Simulation summary

- Ga1 Ge1 Sr1 [P6_3/mmc]: r2SCAN field gradient Vzz (Ga) 1.92 ×10²¹ V/m², field gradient's asymmetry (Ga) 0.00, quadrupole coupling size (Ga) 7.95 MHz, highest NQR line (Ga) 3.97 MHz, field gradient Vzz (Ge) -2.68 ×10²¹ V/m², field gradient's asymmetry (Ge) 0.00
- Nb1 Pt6 Rh2 [P4_2/mnm]: r2SCAN field gradient Vzz (Nb) -0.84 ×10²¹ V/m², field gradient's asymmetry (Nb) 0.72, quadrupole coupling size (Nb) 6.48 MHz, highest NQR line (Nb) 1.03 MHz
- SrCaAsI [R3m]: r²SCAN+rVV10 field gradient Vzz (I) 1.10 ×10²¹ V/m², field gradient's asymmetry (I) 0.00, quadrupole coupling size (I) 18.2 MHz, highest NQR line (I) 5.47 MHz
- Br9 Rb3 Tl2 [P-3m1]: r²SCAN+rVV10 field gradient Vzz (Tl) 12.6 ×10²¹ V/m², field gradient's asymmetry (Tl) 0.00
- Sr2Ag3ZnIn4 [P-4m2]: r2SCAN field gradient Vzz (Sr) 1.84 ×10²¹ V/m², field gradient's asymmetry (Sr) 0.18, quadrupole coupling size (Sr) 13.6 MHz, highest NQR line (Sr) 2.26 MHz, field gradient Vzz (Zn) -0.74 ×10²¹ V/m², field gradient's asymmetry (Zn) 0.00
- C3H12F3N [Pnma]: r²SCAN+rVV10 field gradient Vzz (N) -2.82 ×10²¹ V/m², field gradient's asymmetry (N) 0.06, quadrupole coupling size (N) 1.39 MHz, highest NQR line (N) 1.07 MHz
- Y2Co3Ru [P63/mmc]: r2SCAN field gradient Vzz (Ru) -6.77 ×10²¹ V/m², field gradient's asymmetry (Ru) 0.00, quadrupole coupling size (Ru) 75.3 MHz, highest NQR line (Ru) 22.6 MHz
- Al1 Ba2 In1 [Amm2]: r2SCAN field gradient Vzz (In) -5.15 ×10²¹ V/m², field gradient's asymmetry (In) 0.14, quadrupole coupling size (In) 96.2 MHz, highest NQR line (In) 16.0 MHz, field gradient Vzz (Al) -1.79 ×10²¹ V/m², field gradient's asymmetry (Al) 0.05
- At2 Br3 Tl5 [C2/m]: r²SCAN+rVV10 field gradient Vzz (At) -4.78 ×10²¹ V/m², field gradient's asymmetry (At) 0.16
- Gd4 N2 S2 Se1 [C2/m]: r2SCAN field gradient Vzz (N) -1.96 ×10²¹ V/m², field gradient's asymmetry (N) 0.18, quadrupole coupling size (N) 0.970 MHz, highest NQR line (N) 0.772 MHz, field gradient Vzz (Se) 5.53 ×10²¹ V/m², field gradient's asymmetry (Se) 0.70
- Ra2CmSbO6 [Fm-3m]: r2SCAN field gradient Vzz (Ra) 0.00 ×10²¹ V/m², field gradient Vzz (Sb) 0.011 ×10²¹ V/m², field gradient's asymmetry (Sb) 0.01, quadrupole coupling size (Sb) 0.143 MHz, highest NQR line (Sb) 0.043 MHz, field gradient Vzz (O) 7.12 ×10²¹ V/m²
- Mn1 Pd1 Pt1 Rh1 [Pmmm]: r2SCAN field gradient Vzz (Mn) 0.89 ×10²¹ V/m², quadrupole coupling size (Mn) 7.10 MHz, highest NQR line (Mn) 2.13 MHz, field gradient Vzz (Rh) 1.32 ×10²¹ V/m², field gradient's asymmetry (Rh) 0.97
- Ca1 Cu2 Sb2 [I4/mmm]: r2SCAN field gradient Vzz (Ca) 0.35 ×10²¹ V/m², field gradient's asymmetry (Ca) 0.00, quadrupole coupling size (Ca) 0.341 MHz, highest NQR line (Ca) 0.073 MHz, field gradient Vzz (Cu) -0.25 ×10²¹ V/m², field gradient's asymmetry (Cu) 0.00
- SrCa [P4/mmm]: r2SCAN field gradient Vzz (Sr) -0.75 ×10²¹ V/m², field gradient's asymmetry (Sr) 0.00, quadrupole coupling size (Sr) 5.52 MHz, highest NQR line (Sr) 0.921 MHz, field gradient Vzz (Ca) 0.10 ×10²¹ V/m², field gradient's asymmetry (Ca) 0.00
- YScWO6 [P-31c]: r2SCAN field gradient Vzz (W) 6.86 ×10²¹ V/m², field gradient's asymmetry (W) 0.00, field gradient Vzz (O) 1.39 ×10²¹ V/m², field gradient's asymmetry (O) 0.86, quadrupole coupling size (O) 0.860 MHz, highest NQR line (O) 0.233 MHz
- Sc1 Si1 V1 [Pnma]: r2SCAN field gradient Vzz (Sc) -0.91 ×10²¹ V/m², field gradient's asymmetry (Sc) 0.13, quadrupole coupling size (Sc) 4.82 MHz, highest NQR line (Sc) 1.03 MHz, field gradient Vzz (V) 2.36 ×10²¹ V/m², field gradient's asymmetry (V) 0.16
- Co1 Pd2 [I4/mmm]: r2SCAN field gradient Vzz (Co) -5.16 ×10²¹ V/m², field gradient's asymmetry (Co) 0.00, quadrupole coupling size (Co) 52.4 MHz, highest NQR line (Co) 11.2 MHz, field gradient Vzz (Pd) 2.80 ×10²¹ V/m², field gradient's asymmetry (Pd) 0.00
- Au1 P1 Pd5 [P4/mmm]: r2SCAN field gradient Vzz (P) 0.91 ×10²¹ V/m², field gradient's asymmetry (P) 0.00
- KPbCl3 [Cmcm]: r²SCAN+rVV10 field gradient Vzz (K) -0.52 ×10²¹ V/m², field gradient's asymmetry (K) 0.75, quadrupole coupling size (K) 0.761 MHz, highest NQR line (K) 0.415 MHz, field gradient Vzz (Pb) 4.09 ×10²¹ V/m², field gradient's asymmetry (Pb) 0.95
- Y3Mg2Ru [Cmmm]: r2SCAN field gradient Vzz (Ru) -1.70 ×10²¹ V/m², field gradient's asymmetry (Ru) 0.80, quadrupole coupling size (Ru) 18.9 MHz, highest NQR line (Ru) 5.16 MHz
- Gd1 O2 Rb1 [R-3m]: r2SCAN field gradient Vzz (Rb) -11.6 ×10²¹ V/m², field gradient's asymmetry (Rb) 0.00, quadrupole coupling size (Rb) 37.5 MHz, highest NQR line (Rb) 18.8 MHz, field gradient Vzz (Gd) 18.9 ×10²¹ V/m², field gradient's asymmetry (Gd) 0.00
- Ag1 Pd1 Sc1 [Cmcm]: r2SCAN field gradient Vzz (Sc) -0.61 ×10²¹ V/m², field gradient's asymmetry (Sc) 0.18, quadrupole coupling size (Sc) 3.24 MHz, highest NQR line (Sc) 0.693 MHz, field gradient Vzz (Pd) 4.27 ×10²¹ V/m², field gradient's asymmetry (Pd) 0.14
- HfRh8 [I4/mmm]: r2SCAN field gradient Vzz (Hf) -0.45 ×10²¹ V/m², field gradient's asymmetry (Hf) 0.00, quadrupole coupling size (Hf) 36.9 MHz, highest NQR line (Hf) 7.91 MHz
- Bi2 Se1 Y3 [P-3m1]: r²SCAN+rVV10 field gradient Vzz (Bi) 3.16 ×10²¹ V/m², field gradient's asymmetry (Bi) 0.00, quadrupole coupling size (Bi) 32.3 MHz, highest NQR line (Bi) 5.38 MHz, field gradient Vzz (Se) -5.09 ×10²¹ V/m², field gradient's asymmetry (Se) 0.00
- Ni2 Pd1 Se4 [Fd-3m]: r2SCAN field gradient Vzz (Ni) -1.24 ×10²¹ V/m², field gradient's asymmetry (Ni) 0.00, quadrupole coupling size (Ni) 4.86 MHz, highest NQR line (Ni) 2.43 MHz, field gradient Vzz (Pd) 0.00 ×10²¹ V/m², field gradient Vzz (Se) 4.29 ×10²¹ V/m²
- Bi2 Fe1 Y6 [P-62m]: r²SCAN+rVV10 field gradient Vzz (Fe) 3.25 ×10²¹ V/m², field gradient's asymmetry (Fe) 0.57, field gradient Vzz (Bi) -4.99 ×10²¹ V/m², field gradient's asymmetry (Bi) 0.22, quadrupole coupling size (Bi) 50.9 MHz, highest NQR line (Bi) 8.44 MHz
- Ca3 Li1 O6 Sb1 [R-3c]: r2SCAN field gradient Vzz (O) 6.22 ×10²¹ V/m², field gradient's asymmetry (O) 0.15, quadrupole coupling size (O) 3.85 MHz, highest NQR line (O) 1.15 MHz
- Ba1 F9 Ni2 Rb3 [P-3m1]: r²SCAN+U field gradient Vzz (Ba) -20.0 ×10²¹ V/m², field gradient's asymmetry (Ba) 0.00, quadrupole coupling size (Ba) 114 MHz, highest NQR line (Ba) 57.0 MHz, field gradient Vzz (Ni) 0.133 ×10²¹ V/m², field gradient's asymmetry (Ni) 0.00
- TiZn7 [R-3m]: r2SCAN field gradient Vzz (Ti) -1.85 ×10²¹ V/m², field gradient's asymmetry (Ti) 0.00, quadrupole coupling size (Ti) 11.0 MHz, highest NQR line (Ti) 2.37 MHz
- Ga3 Ni2 Rh1 Zr3 [P-62m]: r2SCAN field gradient Vzz (Zr) -1.48 ×10²¹ V/m², field gradient's asymmetry (Zr) 0.19, quadrupole coupling size (Zr) 6.31 MHz, highest NQR line (Zr) 1.88 MHz, field gradient Vzz (Ni) 6.36 ×10²¹ V/m², field gradient's asymmetry (Ni) 0.00
- B2 Co2 Nd1 [I4/mmm]: r2SCAN field gradient Vzz (Co) 1.63 ×10²¹ V/m², field gradient's asymmetry (Co) 0.00, quadrupole coupling size (Co) 16.5 MHz, highest NQR line (Co) 3.54 MHz, field gradient Vzz (B) 0.94 ×10²¹ V/m², field gradient's asymmetry (B) 0.00
- Pd3 Y1 Zn9 [C2/m]: r2SCAN field gradient Vzz (Y) 3.87 ×10²¹ V/m², field gradient's asymmetry (Y) 0.62